1. LiHP2O6 (No. 15): DFT-r2SCAN average Bader charge of Li 0.92 e, average Bader charge of H 0.69 e, average Bader charge of P 3.88 e, average Bader charge of O -1.56 e
2. Mg8Ag6Sn, (10-11) slab, about 13 Å thick (on the ordered crystal's own axes), with Zn for the outermost Ag: DFT-HSE06 electronic density of states near the Fermi level (within about 0.2 eV) 0.361 states/eV per atom
3. L12 MnNi3 (Pm-3m): r²SCAN + SOC orbital contribution to the Mn magnetic moment with spins oriented along the a axis 0.006 μ_B, orbital contribution to the Ni magnetic moment with spins oriented along the a axis 0.034 μ_B
4. CsTlIn2ICl3 (No. 6): PET-OMat-S (machine-learned potential) (remark: doubtful: it relaxed to a cell whose proportions differ from the given one's by over 8%) K0 8 GPa